Computed values

We ran DFT-HSE06 on Cs2 Pa1 Se6 Y2 (C2/m) and found that its theoretical smallest valence-to-conduction band separation at the same k-point is 2.11 eV.

When a bilayer with PtTeSe on top of Bi2Se3 is calculated with r2SCAN+rVV10 with HSE06 band edges (remark: this method failed a lab check: barrier for holes), the VBO (bottom layer − the top layer) is -0.700 eV.

We ran r2SCAN+rVV10 on Sr4InN (Cmcm) and found that its fractional change in magnetic moment per fractional change in volume is 1.28 and its bulk modulus under hydrostatic loading is 22.8 GPa.

When Hf3 O8 Zr1 (Amm2) is calculated with DFT-r2SCAN, the theoretical largest gap near EF is 4.989 eV and the theoretical E_LUMO − E_HOMO is 4.989 eV.

When Co1 Mg1 P1 (P4/nmm) is calculated with r2SCAN + spin-orbit coupling, the MCA constant is -1.27 MJ/m³ and the magnetocrystalline anisotropy energy is -0.33 meV per magnetic atom.

When V6ZnSn (Pmma) (no spin) is calculated with DFT-r2SCAN, the volume per atom is 14.3 Å3/atom.

We ran DFT-r2SCAN on Ba3Ru2O9 (R-3c) and found that its electric field gradient Vzz at Ba is -1.99 ×10²¹ V/m², its ηQ(Ba) is 0.93, its size of the Ba NMR quadrupolar coupling CQ is 11.3 MHz, its maximum barium nuclear quadrupole resonance (NQR) frequency is 6.43 MHz, its electric field gradient Vzz at Ru is 2.79 ×10²¹ V/m² and its ηQ(Ru) is 0.00.

When the (0001) face of Cu1 Ho1 Si1 (P6_3/mmc) (top layer a half-occupied layer of Ho, then CuSi) is calculated with DFT-r2SCAN, the work function Φ is 2.11 eV.

When ScAlN2 (I41/amd) (+0.75% biaxial strain in the (001) plane) is calculated with PET-OMAD-S (machine-learned potential), the energy relative to the unstrained structure is 1.373 meV/atom and the average in-plane stress (tensile positive) is 2.932 GPa.

We ran DFT-PBEsol on Ga5 In1 Sb6 (Pmm2) (remark: without LO-TO splitting) and found that its highest Γ-point phonon frequency is 215 cm⁻¹.

When holes in In6S7 (P21/m) is calculated with r2SCAN + spin-orbit coupling (remark: The undoped crystal's own electrons and holes change the coefficient by 10 μV/K or more up to 10¹⁸ per cm³ at 600 K and up to 10¹⁹ at 900 K, and the second set's often at heavier doping and lower temperature too. Those values, of which some even have their sign reversed, hang on the gap, and on giving electrons and holes the same relaxation time. r2SCAN usually makes a gap too narrow. HSE06 gives these bands a gap of 0.81 eV), the 600 K Seebeck coefficient when doped to 1e+18 carriers per cubic centimeter is 364 μV/K, the 600 K Seebeck coefficient when doped to 1e+19 carriers per cubic centimeter is 302 μV/K and the 600 K Seebeck coefficient when doped to 1e+20 carriers per cubic centimeter is 127 μV/K.

When Al1 Hf2 Ta1 (P4/mmm) is calculated with DFT-r2SCAN, the interband imaginary permittivity ε″ at 0.5 eV is 33, the interband imaginary permittivity ε″ at 0.75 eV is 24, the interband imaginary permittivity ε″ at 1 eV is 24, the interband imaginary permittivity ε″ at 1.25 eV is 20, the interband imaginary permittivity ε″ at 1.5 eV is 20 and the interband imaginary permittivity ε″ at 2 eV is 17.

We ran r2SCAN+SOC on substitutional vanadium on the tantalum site in Sn4 Ta1 Ti1 (I4/mcm) (1 of 4 replaced) and found that its substitution energy is -0.02 eV.

When Cs2 P1 S4 (P2_1/m) is calculated with r2SCAN+rVV10, the cesium 5p occupation number per atom is 6.0, the occupied Cs 5p band center relative to the Fermi level is -7.80 eV, the phosphorus 3p occupation number per atom is 2.8, the sulfur 3p occupation number per atom is 4.7 and the occupied S 3p band center relative to the Fermi level is -2.17 eV.

When the (100) face of C1 La2 P1 (P1) (top layer La, then P and La) is calculated with DFT-r2SCAN, the work function Φ is 2.18 eV.

When Ca1 F6 Mg1 Sr1 (P-31c) is calculated with DFT-r2SCAN, the electronic dielectric constant is 1.99, the ionic contribution to the dielectric constant is 5.94, the optical refractive index is 1.41, the refractive index anisotropy (Δn) is 0.020, the reflectance in the transparent region below the gap is 0.029 and the electronic contribution to the polarizability is 8.11 Å³ per formula unit.